Calculated properties

We ran HSE on BiSeI in Pnma (on the r2SCAN+rVV10 structure) (remark: it relaxed far from the starting structure) and found that its calculated bandgap energy is 2.17 eV. Experimentally, it has an optical gap of 1.32 eV (light polarised E perpendicular to c).
When ordered Ga0.2Al0.8P0.8As0.2 in R3m, #160 (under +1.2% shear between [0001] and [11-20]) is calculated with DFT-LDA, the calculated bandgap energy is 1.25 eV.
We ran mBJ on Mg5S2SeTe2 in Cm and found that its calculated bandgap energy is 3.16 eV.
When Li4NpO5 in I4/m, #87 is calculated with HSE, the calculated bandgap energy is 4.05 eV.
When pyrochlore Sn2Ta2O7 is calculated with AM05, the calculated bandgap energy is 1.49 eV.
When cubic ZrO2 in Fm-3m is calculated with HSE, the calculated bandgap energy is 5.00 eV. As measured, it has a band gap of 5.8 eV (cubic fluorite, indirect).
When NaZr2VF11 in C2/m, #12 is calculated with HSE, the calculated bandgap energy is 3.16 eV.
We ran r²SCAN on CrCu48Sn15 in Fmm2, #42 and found that its calculated bandgap energy is 0.00 eV.
We ran HSE on TbHoNCl3 in C2/m (remark: 4f levels left out) and found that its calculated bandgap energy is 3.04 eV.
When InGa5Sb6 in P31m, #157 is calculated with r²SCAN, the calculated bandgap energy is 0.17 eV.
We ran sX-LDA on TaZnAl in P4/nmm, #129 and found that its calculated bandgap energy is 0.00 eV.
When Sr3FeTiO7 in I4mm, #107 is calculated with HSE, the calculated bandgap energy is 0.00 eV.